Formula  Space group  Method  Cell volume V (Z = 2) [Å³]
strontium tantalum oxide Sr₇Ta₂O₁₂  P2/c  r2SCANh  650.2